When electrons as charge carriers in MoO3 (molybdenum(VI) oxide) in Cmcm is calculated with HSE06 + SOC, the highest power factor over relaxation time (300 K) is 8.4 ×10¹⁰ W/(m K² s), the highest power factor over relaxation time (600 K) is 22 ×10¹⁰ W/(m K² s) and the highest power factor over relaxation time (900 K) is 38 ×10¹⁰ W/(m K² s).